First-principles data

Crystal	Symmetry	Functional	Energy relative to the Pbcn phase [meV/atom]
anatase-type tin(IV) oxide	I41/amd, No. 141	r²SCAN	70.42